Calculations on ordered W0.375Mo0.625 [C2/m, No. 12] with PBEsol yield a unit cell volume (16 atoms) of 247.0 Å³ and a volume per atom of 15.44 Å³.

Calculations on Ba2La2Co4O11 [Pmmm, No. 47] with r²SCAN yield a unit-cell volume of 240.9 Å³ and a number of atoms in the cell of 19.

With r²SCAN, we obtain for La4Pb3 [I-43d, No. 220] a unit cell volume (28 atoms) of 979.7 Å³ and a volume per atom of 34.99 Å³.

Calculations on SnSi [F-43m] with r²SCAN yield a unit cell volume of 217.7 Å³ and a number of atoms in the cell of 8.